Simulation summary

formula; space group; experiment; method; remark; result
Cr3GeN; P-42_1m; -; r2SCAN meta-GGA; -; "volumetric mass density 6.41 g/cm3; energy relative to competing phases 33 meV/atom; cohesion energy 4.14 eV atom⁻¹; DOS at the Fermi level 0.47 per eV per atom"
Y3Pt5Bi5; R3m; -; r²SCAN+rVV10; -; "volumetric mass density 12.13 g/cm3; energy relative to competing phases 165 meV/atom; cohesion energy 5.07 eV atom⁻¹; DOS at the Fermi level 0.27 per eV per atom"
CeMnO3; Pnma; -; r²SCAN+U; -; "volumetric mass density 6.59 g/cm3; energy relative to competing phases 49 meV/atom; DOS at the Fermi level 0.56 per eV per atom"
Ba3Sr2Ca3; Immm; -; r2SCAN meta-GGA; -; volumetric mass density 2.67 g/cm3
InGa3PSb3; Cm; -; r2SCAN meta-GGA; -; "volumetric mass density 6.516 g/cm3; mean nearest-neighbour (NN) spacing 2.709 Å; lattice parameter a 6.184 Å; unit-cell parameter b 5.514 Å; lattice parameter c 10.77 Å; angle β between the conventional lattice vectors a and c 91.14 deg"
amorphous Zn19Te81 oxide; -; -; r²SCAN+rVV10; a learned potential made the glass; specific mass 5.54 g/cm3
Ti3Ni4; R-3; -; r2SCAN meta-GGA; -; "volumetric mass density 6.99 g/cm3; energy relative to competing phases 16 meV/atom; cohesion energy 5.07 eV atom⁻¹; DOS at the Fermi level 0.67 per eV per atom"
Na15TlPt8H16F64; C2; -; r2SCAN meta-GGA; -; "volumetric mass density 4.55 g/cm3; energy relative to competing phases 6 meV/atom; cohesion energy 3.60 eV atom⁻¹"
LiCe2AlV4O16; C2/m; -; HSE06 hybrid DFT; -; "volumetric mass density 3.92 g/cm3; energy relative to competing phases 65 meV/atom"
a-Al0.61Ti0.17Zr0.15Si0.07O1.695; -; -; r²SCAN+rVV10; a learned potential made the glass; "gravimetric density 3.685 g/cm3; tensile modulus 149.658 GPa; mean coordination of the cations 5.083; bond length averaged over all bonds 1.890 Å; energy of formation -3.286 eV atom⁻¹"
Y2ScN3; P-3m1; -; r2SCAN meta-GGA; -; "volumetric mass density 5.41 g/cm3; energy relative to competing phases 51 meV/atom; cohesion energy 6.42 eV atom⁻¹"
melt-quenched amorphous germanium-selenium (43 at.% Ge and 57 at.% Se); -; -; r²SCAN+rVV10; a learned potential made the glass; specific mass 4.59 g/cm3
pseudobrookite-type Sc2TiO5; -; -; r2SCAN meta-GGA; -; "volumetric mass density 3.62 g/cm3; cohesion energy 7.02 eV atom⁻¹"
Li3Pd2H3; P63/mmc; -; r2SCAN meta-GGA; -; "volumetric mass density 4.50 g/cm3; energy relative to competing phases 100 meV/atom; cohesion energy 2.84 eV atom⁻¹; DOS at the Fermi level 0.16 per eV per atom"
Cu2FeRh3O7; R3m; -; r²SCAN+U; -; "volumetric mass density 6.72 g/cm3; energy relative to competing phases 28 meV/atom"
SrRhAs2; Cmcm; -; r2SCAN meta-GGA; -; "volumetric mass density 6.63 g/cm3; energy relative to competing phases 37 meV/atom; cohesion energy 4.14 eV atom⁻¹; DOS at the Fermi level 0.54 per eV per atom"
MgSe; P63/mmc; "MgSe (phase not stated): cohesive energy 662 kJ/mol (heats of formation); MgSe (rock salt, Fm-3m): density 4.21 g/cm³"; r2SCAN meta-GGA; -; "volumetric mass density 3.50 g/cm3; energy relative to competing phases 49 meV/atom; cohesion energy 3.55 eV atom⁻¹"
CoTaRe2O5; Pm; -; r²SCAN+U; -; "volumetric mass density 11.36 g/cm3; energy relative to competing phases 490 meV/atom; DOS at the Fermi level 0.29 per eV per atom"
amorphous As15Ge6S79; -; -; r²SCAN+rVV10; a learned potential made the glass; specific mass 2.51 g/cm3
ZrTa2N; Cmmm; -; r2SCAN meta-GGA; -; "volumetric mass density 12.28 g/cm3; cohesion energy 7.45 eV atom⁻¹; DOS at the Fermi level 0.523 per eV per atom"
Cu2CdO4; I4_1/a; -; r2SCAN meta-GGA; -; "volumetric mass density 6.76 g/cm3; energy relative to competing phases -65 meV/atom; cohesion energy 3.76 eV atom⁻¹"
Pb2SeS; C2/m; -; HSE06 hybrid DFT; -; "volumetric mass density 7.804 g/cm3; mean nearest-neighbour (NN) spacing 3.014 Å; lattice parameter a 14.24 Å; unit-cell parameter b 4.291 Å; lattice parameter c 7.432 Å; angle β between the conventional lattice vectors a and c 100.0 deg"
Cr3Co3C; Fd-3m; -; r2SCAN meta-GGA; -; "volumetric mass density 7.37 g/cm3; cohesion energy 4.46 eV atom⁻¹; DOS at the Fermi level 0.737 per eV per atom"
TlTeSe2; P-1; -; HSE06+D3; -; "volumetric mass density 7.16 g/cm3; energy relative to competing phases 63 meV/atom"
YMgFeCoGe2; P-4m2; -; r2SCAN meta-GGA; -; "volumetric mass density 5.88 g/cm3; energy relative to competing phases 130 meV/atom; cohesion energy 4.21 eV atom⁻¹; DOS at the Fermi level 0.37 per eV per atom"
Ca2Ni9O13; Cm; -; r2SCAN meta-GGA; -; "volumetric mass density 5.88 g/cm3; energy relative to competing phases 46 meV/atom; cohesion energy 4.91 eV atom⁻¹; DOS at the Fermi level 0.22 per eV per atom"
NpPd7; Fm-3m; -; r2SCAN meta-GGA; -; "volumetric mass density 12.64 g/cm3; energy relative to competing phases 15 meV/atom; cohesion energy 4.54 eV atom⁻¹; DOS at the Fermi level 0.31 per eV per atom"
PtIn2GeS5; P3_2; -; r²SCAN+rVV10; -; "volumetric mass density 5.78 g/cm3; energy relative to competing phases 53 meV/atom; cohesion energy 4.06 eV atom⁻¹"
Ti2Ge3; Fmmm; -; r2SCAN meta-GGA; -; "volumetric mass density 6.36 g/cm3; energy relative to competing phases 138 meV/atom; cohesion energy 4.59 eV atom⁻¹; DOS at the Fermi level 0.29 per eV per atom"
Y6Ta5C11; R-3m; -; r2SCAN meta-GGA; -; "volumetric mass density 8.84 g/cm3; energy relative to competing phases 48 meV/atom; cohesion energy 7.31 eV atom⁻¹; DOS at the Fermi level 0.18 per eV per atom"
LaIn(BO3)2; R-3; -; r2SCAN meta-GGA; -; "volumetric mass density 5.08 g/cm3; energy relative to competing phases 26 meV/atom; cohesion energy 6.37 eV atom⁻¹"
Sc2Mn2Ni3Ru; Fmmm; -; r2SCAN meta-GGA; -; "volumetric mass density 6.970 g/cm3; mean nearest-neighbour (NN) spacing 2.627 Å; lattice parameter a 6.414 Å; unit-cell parameter b 8.325 Å; lattice parameter c 8.512 Å; average of the 12 shortest interatomic distances from the Ru site 2.756 Å"